Simulation summary

* RbAg2SbS4 (P3221): DD-RSH-CAM with spin-orbit coupling computed smallest vertical gap relative to the band gap Eg, both from DD-RSH-CAM 0.13 eV
* GeI4 (tetraiodogermane) (P21/c): DD-RSH-CAM with spin-orbit coupling computed smallest vertical gap relative to the band gap Eg, both from DD-RSH-CAM 0.11 eV